Task: estimate the r2SCAN+U+rVV10 result for KMnBr3 in Pnma (at 300 K).
Answer: phonon frequency at 50% of cumulative κ_lat (grain size 100 nm) 41 cm⁻¹ and phonon frequency at 90% of cumulative κ_lat (grain size 100 nm) 107 cm⁻¹

Task: estimate the r2SCAN meta-GGA result for double perovskite OsInCa2O6 (calculated at 300 K).
Answer: phonon frequency at 50% of cumulative κ_lat (grain size 100 nm) 79 cm⁻¹ and phonon frequency at 90% of cumulative κ_lat (grain size 100 nm) 251 cm⁻¹

Task: estimate the r2SCAN meta-GGA result for rhombohedral MoGd6O12 in R-3 (calculated at 600 K).
Answer: phonon frequency at 50% of cumulative κ_lat (grain size 100 nm) 56 cm⁻¹ and phonon frequency at 90% of cumulative κ_lat (grain size 100 nm) 242 cm⁻¹

Q: What does r2SCAN meta-GGA give for MgGaO(BO3) in Pnma (at 600 K)?
A: The phonon frequency at 50% of cumulative κ_lat (grain size 100 nm) is 105 cm⁻¹ and the phonon frequency at 90% of cumulative κ_lat (grain size 100 nm) is 395 cm⁻¹.

Task: estimate the r2SCAN+rVV10 result for fluorite-type SrCl2 in Fm-3m (calculated at 300 K).
Answer: phonon frequency at 50% of cumulative κ_lat (grain size 100 nm) 82 cm⁻¹ and phonon frequency at 90% of cumulative κ_lat (grain size 100 nm) 161 cm⁻¹

Task: estimate the r2SCAN meta-GGA result for cubic AlRhTiMg in F-43m (calculated at 300 K).
Answer: phonon frequency at 50% of cumulative κ_lat (grain size 100 nm) 101 cm⁻¹ and phonon frequency at 90% of cumulative κ_lat (grain size 100 nm) 226 cm⁻¹

Task: estimate the r2SCAN+rVV10 result for rhombohedral BiTlPo2 in R-3m (calculated at 300 K).
Answer: phonon frequency at 50% of cumulative κ_lat (grain size 100 nm) 30 cm⁻¹ and phonon frequency at 90% of cumulative κ_lat (grain size 100 nm) 69 cm⁻¹

Task: estimate the r2SCAN meta-GGA result for Ba7Nb(BO3)6 in R-3 (at 300 K).
Answer: phonon frequency at 50% of cumulative κ_lat (grain size 100 nm) 39 cm⁻¹ and phonon frequency at 90% of cumulative κ_lat (grain size 100 nm) 186 cm⁻¹

Task: estimate the r2SCAN meta-GGA result for monoclinic Cr2GaRbO8 in C2/m (calculated at 300 K).
Answer: phonon frequency at 50% of cumulative κ_lat (grain size 100 nm) 84 cm⁻¹ and phonon frequency at 90% of cumulative κ_lat (grain size 100 nm) 347 cm⁻¹

Q: What does r2SCAN+rVV10 give for Ba2H2Se in P-3m1 (at 300 K)?
A: The phonon frequency at 50% of cumulative κ_lat (grain size 100 nm) is 60 cm⁻¹ and the phonon frequency at 90% of cumulative κ_lat (grain size 100 nm) is 96 cm⁻¹.

Task: estimate the r2SCAN meta-GGA result for orthorhombic Ti4ZrPb5O15 in Cmm2 (calculated at 300 K).
Answer: phonon frequency at 50% of cumulative κ_lat (grain size 100 nm) 64 cm⁻¹ and phonon frequency at 90% of cumulative κ_lat (grain size 100 nm) 421 cm⁻¹

Q: What does r2SCAN meta-GGA give for tetragonal MgAs2O4 in P42/mbc (calculated at 300 K)?
A: The phonon frequency at 50% of cumulative κ_lat (grain size 100 nm) is 74 cm⁻¹ and the phonon frequency at 90% of cumulative κ_lat (grain size 100 nm) is 367 cm⁻¹.

Task: estimate the r2SCAN meta-GGA result for monoclinic HoSeO3F in P21/c (calculated at 300 K).
Answer: phonon frequency at 50% of cumulative κ_lat (grain size 100 nm) 58 cm⁻¹ and phonon frequency at 90% of cumulative κ_lat (grain size 100 nm) 203 cm⁻¹

Q: What does r2SCAN meta-GGA give for trigonal Sn2ZrBa3O9 in P-3m1 (calculated at 600 K)?
A: The phonon frequency at 50% of cumulative κ_lat (grain size 100 nm) is 106 cm⁻¹ and the phonon frequency at 90% of cumulative κ_lat (grain size 100 nm) is 298 cm⁻¹.

Q: What does r2SCAN+U give for CaMnGeO4 in Pnma (at 600 K)?
A: The phonon frequency at 50% of cumulative κ_lat (grain size 100 nm) is 69 cm⁻¹ and the phonon frequency at 90% of cumulative κ_lat (grain size 100 nm) is 190 cm⁻¹.

Task: estimate the r2SCAN meta-GGA result for rhombohedral IrLaBa3O6 in R-3c (calculated at 300 K).
Answer: phonon frequency at 50% of cumulative κ_lat (grain size 100 nm) 64 cm⁻¹ and phonon frequency at 90% of cumulative κ_lat (grain size 100 nm) 148 cm⁻¹

Task: estimate the r2SCAN meta-GGA result for orthorhombic ZnBaO2 in Cmcm (calculated at 300 K).
Answer: phonon frequency at 50% of cumulative κ_lat (grain size 100 nm) 72 cm⁻¹ and phonon frequency at 90% of cumulative κ_lat (grain size 100 nm) 240 cm⁻¹

Task: estimate the r2SCAN meta-GGA result for hexagonal WZnN2 in P63mc (calculated at 300 K).
Answer: phonon frequency at 50% of cumulative κ_lat (grain size 100 nm) 141 cm⁻¹ and phonon frequency at 90% of cumulative κ_lat (grain size 100 nm) 216 cm⁻¹

Q: What does r2SCAN meta-GGA give for monoclinic MoLa2SiO8 in P21/c (calculated at 300 K)?
A: The phonon frequency at 50% of cumulative κ_lat (grain size 100 nm) is 55 cm⁻¹ and the phonon frequency at 90% of cumulative κ_lat (grain size 100 nm) is 295 cm⁻¹.

Task: estimate the r2SCAN meta-GGA result for monoclinic Al2SrGeO6 in C2/c (calculated at 300 K).
Answer: phonon frequency at 50% of cumulative κ_lat (grain size 100 nm) 89 cm⁻¹ and phonon frequency at 90% of cumulative κ_lat (grain size 100 nm) 375 cm⁻¹

Q: What does r2SCAN meta-GGA give for ZnBeSe2 in I-42d (at 300 K)?
A: The phonon frequency at 50% of cumulative κ_lat (grain size 100 nm) is 70 cm⁻¹ and the phonon frequency at 90% of cumulative κ_lat (grain size 100 nm) is 174 cm⁻¹.

Q: What does r2SCAN+rVV10 give for orthorhombic Rb3PS4 in Pnma (calculated at 300 K)?
A: The phonon frequency at 50% of cumulative κ_lat (grain size 100 nm) is 33 cm⁻¹ and the phonon frequency at 90% of cumulative κ_lat (grain size 100 nm) is 86 cm⁻¹.

Q: What does r2SCAN meta-GGA give for trigonal GaBaGeH in P3m1 (calculated at 300 K)?
A: The phonon frequency at 50% of cumulative κ_lat (grain size 100 nm) is 69 cm⁻¹ and the phonon frequency at 90% of cumulative κ_lat (grain size 100 nm) is 129 cm⁻¹.

Task: estimate the r2SCAN+rVV10 result for monoclinic Ca6S5 in C2/m (calculated at 300 K).
Answer: phonon frequency at 50% of cumulative κ_lat (grain size 100 nm) 114 cm⁻¹ and phonon frequency at 90% of cumulative κ_lat (grain size 100 nm) 199 cm⁻¹

Task: estimate the r2SCAN meta-GGA result for β-BiAsO4 (calculated at 600 K).
Answer: phonon frequency at 50% of cumulative κ_lat (grain size 100 nm) 100 cm⁻¹ and phonon frequency at 90% of cumulative κ_lat (grain size 100 nm) 412 cm⁻¹

Q: What does r2SCAN meta-GGA give for Lu6RuO12 in R-3 (at 600 K)?
A: The phonon frequency at 50% of cumulative κ_lat (grain size 100 nm) is 54 cm⁻¹ and the phonon frequency at 90% of cumulative κ_lat (grain size 100 nm) is 374 cm⁻¹.

Task: estimate the r2SCAN+U result for Mg14CoVO16 in P4/mmm (at 600 K).
Answer: phonon frequency at 50% of cumulative κ_lat (grain size 100 nm) 161 cm⁻¹ and phonon frequency at 90% of cumulative κ_lat (grain size 100 nm) 382 cm⁻¹

Q: What does r2SCAN meta-GGA give for hexagonal Sn3Zn2O8 in P63mc (calculated at 300 K)?
A: The phonon frequency at 50% of cumulative κ_lat (grain size 100 nm) is 66 cm⁻¹ and the phonon frequency at 90% of cumulative κ_lat (grain size 100 nm) is 201 cm⁻¹.

Task: estimate the r2SCAN meta-GGA result for tetragonal HfGeO4 in I41/amd (calculated at 300 K).
Answer: phonon frequency at 50% of cumulative κ_lat (grain size 100 nm) 97 cm⁻¹ and phonon frequency at 90% of cumulative κ_lat (grain size 100 nm) 270 cm⁻¹

Task: estimate the r2SCAN meta-GGA result for tetragonal ZrMn2S4 in P4122 (calculated at 300 K).
Answer: phonon frequency at 50% of cumulative κ_lat (grain size 100 nm) 44 cm⁻¹ and phonon frequency at 90% of cumulative κ_lat (grain size 100 nm) 107 cm⁻¹

Task: estimate the r2SCAN+rVV10 result for trigonal Sr3TeS2 in P-3m1 (calculated at 600 K).
Answer: phonon frequency at 50% of cumulative κ_lat (grain size 100 nm) 66 cm⁻¹ and phonon frequency at 90% of cumulative κ_lat (grain size 100 nm) 124 cm⁻¹

Q: What does r2SCAN+U give for orthorhombic MnMg3O4 in Pmmm (calculated at 600 K)?
A: The phonon frequency at 50% of cumulative κ_lat (grain size 100 nm) is 151 cm⁻¹ and the phonon frequency at 90% of cumulative κ_lat (grain size 100 nm) is 389 cm⁻¹.